{"compound": "YTiBO₅", "space_group": "C2/c, monoclinic", "method": "r²SCAN", "electric field gradient (EFG) Vzz at yttrium nuclei [×10²¹ V/m²]": 18.8, "asymmetry parameter η of the Y EFG tensor": 0.68, "electric field gradient (EFG) Vzz at titanium nuclei [×10²¹ V/m²]": -9.80, "asymmetry parameter η of the Ti EFG tensor": 0.22, "Ti quadrupolar coupling constant CQ (absolute value) [MHz]": 58.6, "highest zero-field quadrupole resonance frequency of the Ti nuclei [MHz]": 12.5}
{"compound": "titanium vanadium molybdenum oxide TiVMo₂O₆", "space_group": "R3, rhombohedral", "method": "r2SCAN+U", "electric field gradient (EFG) Vzz at titanium nuclei [×10²¹ V/m²]": 0.96, "asymmetry parameter η of the Ti EFG tensor": 0.00, "Ti quadrupolar coupling constant CQ (absolute value) [MHz]": 5.72, "highest zero-field quadrupole resonance frequency of the Ti nuclei [MHz]": 1.23, "electric field gradient (EFG) Vzz at vanadium nuclei [×10²¹ V/m²]": 0.33, "asymmetry parameter η of the V EFG tensor": 0.00}
{"compound": "ordered LaIr₂In₀.₅Ga₁.₅", "space_group": "P4̄m2, tetragonal", "method": "r²SCAN", "electric field gradient (EFG) Vzz at lanthanum nuclei [×10²¹ V/m²]": 2.85, "asymmetry parameter η of the La EFG tensor": 0.21, "La quadrupolar coupling constant CQ (absolute value) [MHz]": 14.2, "highest zero-field quadrupole resonance frequency of the La nuclei [MHz]": 3.03, "electric field gradient (EFG) Vzz at indium nuclei [×10²¹ V/m²]": -3.21, "asymmetry parameter η of the In EFG tensor": 0.00}
{"compound": "lithium thallium copper bromide LiTlCuBr₄", "space_group": "P1̄, triclinic", "method": "r2SCAN+U+rVV10", "electric field gradient (EFG) Vzz at copper nuclei [×10²¹ V/m²]": -10.5, "asymmetry parameter η of the Cu EFG tensor": 0.36, "Cu quadrupolar coupling constant CQ (absolute value) [MHz]": 55.7, "highest zero-field quadrupole resonance frequency of the Cu nuclei [MHz]": 28.4}